| formula | space group | theory | result |
|---|---|---|---|
| orthorhombic PdCs4Te2Cl2 | Cmmm | r2SCAN+rVV10 | cell volume 653.6 Å³; number of atoms in the cell 18; volume per atom 36.31 Å³ |
| tetragonal AlInZr2 | I-4m2 | mBEEF | volume of the unit cell 166.7 Å³; number of formula units Z 2 |
| monoclinic Ir2Sc6O | P21/c | r2SCAN | unit cell volume 334.4 Å³; number of formula units Z 2; volume per atom 18.58 Å³ |
| hexagonal GaBC | P-6m2 | PBE | unit-cell volume (3 atoms) 32.90 Å³ |
| hexagonal Ti4C2AsSe | P-6m2 | r2SCAN+SOC | unit cell volume 106.7 Å³; number of formula units Z 1 |
| tetragonal MgRbAs | P4/nmm | HSE06+D3 | cell volume V 159.3 Å³; number of atoms in the cell 6 |
| CaZnOS | P63mc | r2SCAN | cell volume 138.1 Å³; number of formula units Z 2 |
| La4Te3S | R-3m | PBEsol | cell volume V (hexagonal axes, 24 atoms) 730.1 Å³ |
| cubic GaNi2Mg | Pm-3m | PBEsol | unit cell volume (Z = 4) 203.2 Å³; volume per atom 12.70 Å³ |
| tetragonal ordered CdTe0.5S0.5 | P-4m2 | MACE-MPA-0+D3(BJ) (machine-learned potential) | unit cell volume 119.1 Å³; number of atoms in the cell 4 |
| tetragonal CuIrLa2C | P4/mmm | r2SCAN+rVV10 | unit-cell volume (Z = 1) 108.0 Å³ |
| GaBr2I | P63/mmc | PBEsol | volume of the unit cell (Z = 2) 309.4 Å³ |